DFT results

* Hf3Ti2VN6 [P3m1], neutral v(Ti) defect (site 2 of 2), 48-atom cell, from the pure elements: r2SCAN+rVV10 (remark: doubtful: it includes the strain energy of another functional's geometry) formation energy 3.35 eV
* V2CoGa [P4/mmm], neutral Co-on-Ga antisite, 32-atom cell, from the pure elements: DFT-r2SCAN formation energy 0.55 eV
* Ca2Pd2Ga [Fdd2], neutral V(Ca) defect, Ca-rich: DFT-r2SCAN formation energy 2.46 eV
* LaAgSb2 [P4/nmm], neutral V(La) defect, La-rich: DFT-r2SCAN formation energy 5.26 eV
* SrAu3In3 [Pmmn], neutral V(Au) defect (7-fold site), 28-atom cell, from the pure elements: PET-OMAD-S (machine-learned potential) formation energy 1.17 eV
* Na2AuCoO4 [Amm2], neutral O(i) defect, 32-atom cell, from the pure elements: DFT-r2SCAN (remark: not the ground state; doubtful) formation energy 0.34 eV
* CaInO2Cl [C2/m], neutral V(In) defect, 30-atom cell, from the pure elements: SevenNet-l3i5 (machine-learned potential) formation energy 7.84 eV
* CaY3Ag4 [P4/mmm], neutral V(Y) defect (site 3 of 3), 32-atom cell, from the pure elements: DFT-PBEsol formation energy 2.41 eV
* YScN2 [P-3m1], neutral V(Y) defect (site 1 of 2), 48-atom cell, from the pure elements: DFT-PBEsol (remark: doubtful) formation energy 8.99 eV
* YGeBi [Cmcm], neutral Y-on-Bi antisite, 30-atom cell, from the pure elements: DFT-r2SCAN (remark: doubtful) formation energy -0.17 eV
* quadruple perovskite YCr4Cu3O12, neutral V(Cr) defect, 40-atom cell, from the pure elements: DFT-PBEsol formation energy 5.66 eV
* Al7As4Sb3 [Cm], neutral Sb(As) defect (site 1 of 4), 28-atom cell, from the pure elements: DFT-PBEsol formation energy 0.64 eV
* TiNbWAl9 [Cm], neutral Al vacancy (next to 8 Al, 1 Nb and 3 Ti), 36-atom cell, from the pure elements: PET-OMat-S (machine-learned potential) formation energy 2.06 eV
* Fe2Al3Si3 [P21/c], neutral V(Si) defect, site 4e at 0.18 0.62 0.65, Si-rich: DFT-r2SCAN formation energy 1.06 eV
* CaIn2TiO6 [R3], neutral Ca interstitial, 40-atom cell, from the pure elements: DFT-HSE06 (remark: doubtful: it includes the strain energy of another functional's geometry) formation energy 1.30 eV
* SnPt2S2Se4 [Cm], neutral V(Se) defect (site 1 of 4), 36-atom cell, from the pure elements: BEEF-vdW (remark: doubtful: it includes the strain energy of another functional's geometry) formation energy 1.59 eV
* β-GeSe2, neutral V(Se) defect, site 4e at 0.33 0.61 0.39, Se-rich: r2SCAN+rVV10 formation energy 1.26 eV
* Rb2CoSe2 [Ibam], neutral Co(i) defect, 30-atom cell, from the pure elements: r2SCAN+rVV10 (remark: not the ground state; doubtful: it includes the strain energy of another functional's geometry) formation energy 1.93 eV
* Ag2In2GeS6 [Cc], neutral S vacancy, site 4a at 0.2 0.01 0.8, S-rich: DFT-r2SCAN formation energy 1.41 eV
* Ru2Rh9Pt [P4/mmm], neutral V(Rh) defect (site 1 of 4), 48-atom cell, from the pure elements: DFT-PBEsol formation energy 1.99 eV
* Ba3Sc4O9 [R-3m], neutral O vacancy, site 18h at 0.16 0.84 0.78, O-rich: DFT-r2SCAN formation energy 6.65 eV
* La4SnSbSe2 [P2/m], neutral Sb(Se) defect (site 2 of 2), 32-atom cell, from the pure elements: optPBE-vdW (remark: doubtful: it includes the strain energy of another functional's geometry) formation energy 1.59 eV
* ScAl3 [R-3m], neutral V(Sc) defect, site 3a at 0 0 0, Sc-rich: DFT-r2SCAN formation energy 2.25 eV
* Sb6S2Se2Te5 [P-1], neutral Sb(Se) defect, 30-atom cell, from the pure elements: BEEF-vdW (remark: doubtful: it includes the strain energy of another functional's geometry) formation energy 1.12 eV
* LiLaBi2 [P4/nmm], neutral V(La) defect, La-rich: r2SCANh formation energy 5.55 eV
* NiAs-type BaO [P63/mmc], neutral V(O) defect, O-rich: DFT-r2SCAN formation energy 6.14 eV
* Sr2AgCu3As4 [P-4m2], neutral Ag-on-Cu antisite (4-fold site), 30-atom cell, from the pure elements: DFT-PBEsol formation energy -0.09 eV
* TiV2Mn [Immm], neutral Ti(V) defect, 36-atom cell, from the pure elements: DFT-r2SCAN formation energy 0.23 eV